First-principles data

| formula | symmetry | method | remark | result | experiment |
|---|---|---|---|---|---|
| a-(SiO2)0.773(La2O3)0.227 | - | r²SCAN+rVV10 | a learned potential made the glass | density 4.08 g/cc | - |
| GeBPO5 | C2/c, No. 15 | r²SCAN+rVV10 | - | density 3.13 g/cc; formation energy with respect to competing phases 58 meV per atom; cohesive energy 5.71 eV atom⁻¹ | - |
| PbFCl-type LaSF | - | r²SCAN+rVV10 | - | density 5.57 g/cc; formation energy with respect to competing phases -49 meV per atom; cohesive energy 6.23 eV atom⁻¹ | density 5.54 g/cm³ (tetragonal PbFCl type, X-ray density) |
| Ba-Ir-Cu-Ga compound Ba2IrCuGa4 | Amm2, No. 38 | r²SCAN | - | density 7.283 g/cc; average nearest-neighbor distance 2.702 Å; cell length a 7.298 Å; lattice constant b 4.174 Å; c-axis length 12.11 Å; mean Ga-site bond distance (CN = 6) 2.664 Å | - |
| Zr3TiN | C2/m | r²SCAN | - | density 6.04 g/cc | - |
| Sc18CO6N11 | Pmm2, No. 25 | r²SCAN | - | density 4.38 g/cc; formation energy with respect to competing phases -1 meV per atom; cohesive energy 6.70 eV atom⁻¹; density of states at the Fermi level 0.18 per eV per atom | - |
| strontium yttrium oxide SrYO2 | P2_1/m, No. 11 | r²SCAN | - | density 4.65 g/cc; formation energy with respect to competing phases 66 meV per atom; density of states at the Fermi level 0.10 per eV per atom | - |
| a-(HfO2)0.75(SiO2)0.25 | - | r²SCAN+rVV10 | a learned potential made the glass | density 7.56 g/cc | - |
| potassium chromium sulfide K5Cr8S16 | R-3m, No. 166 | r²SCAN | - | density 2.89 g/cc; formation energy with respect to competing phases 81 meV per atom; cohesive energy 3.82 eV atom⁻¹; density of states at the Fermi level 0.45 per eV per atom | - |
| TeF4 | P4_1, No. 76 | r²SCAN+rVV10 | - | density 3.26 g/cc; formation energy with respect to competing phases 53 meV per atom; cohesive energy 3.43 eV atom⁻¹ | TeF4 (orthorhombic, P212121): density 4.22 g/cm³ (single crystal, pycnometry) |
| Nb-Cr-Fe-Be compound Nb4Cr2FeBe6 | R-3m, No. 166 | r²SCAN | - | density 6.13 g/cc; formation energy with respect to competing phases 146 meV per atom; cohesive energy 4.68 eV atom⁻¹; density of states at the Fermi level 0.66 per eV per atom | - |
| hafnium niobium boride HfNbB2 | Cmcm, No. 63 | r²SCAN | - | density 9.72 g/cc; formation energy with respect to competing phases 86 meV per atom; cohesive energy 7.04 eV atom⁻¹; density of states at the Fermi level 0.31 per eV per atom | - |
| SrYZr8C3N7 | P2/m | PBEsol | - | density 6.78 g/cc; formation energy with respect to competing phases 25 meV per atom; density of states at the Fermi level 0.22 per eV per atom | - |
| a-(HfO2)0.71(Ta2O5)0.29 | - | r²SCAN+rVV10 | a learned potential made the glass | density 8.65 g/cc | - |
| titanium tantalum carbide TiTa3C | P2_1/m, No. 11 | r²SCAN | - | density 13.05 g/cc; formation energy with respect to competing phases 45 meV per atom; cohesive energy 7.63 eV atom⁻¹; density of states at the Fermi level 0.85 per eV per atom | - |
| Fe86Hf8C6 amorphous alloy (at.%) | - | r²SCAN | a learned potential made the glass | density 8.442 g/cc; mean coordination number 12.307; mean bond distance 2.604 Å; formation energy 0.120 eV atom⁻¹ | - |